According to DFT (PBEsol), Sn$_{3}$VO$_{8}$ in Immm has a unit cell volume of 277.7 Å³, a number of atoms in the cell of 24 and a volume per atom of 11.57 Å³.

At the r2SCAN+rVV10 level, Pt3In2Ga in P6/mmm shows a unit cell volume of 117.1 Å³ and a number of atoms in the cell of 6.

At the DFT (r2SCAN) level, FeCo7Cu2Te2 in P3m1 shows a unit cell volume of 181.1 Å³, a number of formula units Z of 1 and a volume per atom of 15.09 Å³.

According to DFT (r2SCAN), Cr$_{23}$C$_{6}$ in Fm-3m has a unit cell volume (116 atoms) of 1231 Å³.

At the r2SCAN+SOC level, Zn$_{2}$SrBaSiGe in P3m1 shows a unit cell volume of 153.9 Å³, a number of formula units Z of 1 and a volume per atom of 25.65 Å³.

According to DFT (r2SCAN), gadolinium zirconate in C2/m has a unit cell volume of 369.4 Å³ and a number of atoms in the cell of 22.

According to PET-OMat-S (machine-learned potential), W$_{3}$NbC$_{4}$ in Imm2 has a unit cell volume of 173.4 Å³, a number of formula units Z of 2 and a volume per atom of 10.84 Å³.

At the DFT (PBEsol) level, AgIn$_{2}$Cu$_{3}$ in Amm2 shows a unit cell volume (12 atoms) of 186.6 Å³.

At the DFT (PBEsol) level, TiRh5 in Cmmm shows a unit cell volume of 164.0 Å³ and a number of formula units Z of 2.

According to DFT (r2SCAN), In$_{3}$MgSr$_{2}$ in Cm has a unit cell volume of 361.1 Å³ and a number of atoms in the cell of 12.

At the DFT (PBEsol) level, In5AlN6 in R3 shows a unit cell volume (hexagonal axes) of 522.1 Å³ and a number of formula units Z of 3.

At the DFT (r2SCAN) level, FrAgF5 in C2/m shows a unit cell volume of 260.1 Å³, a number of formula units Z of 2 and a volume per atom of 18.58 Å³.

According to DFT (PBE), PtRuGeSi in P2$_{1}$ has a unit cell volume (8 atoms) of 115.0 Å³.

At the EAM (force field) level, Ni$_{2}$Fe in P-62m shows a unit cell volume of 98.46 Å³ and a number of formula units Z of 3.

According to DFT (r2SCAN), MnSi3Y5 in No. 57 has a unit cell volume (36 atoms) of 835.2 Å³.

At the DFT-LDA level, wurtzite boron phosphide in P6$_{3}$mc shows a unit cell volume of 45.36 Å³ and a number of formula units Z of 2.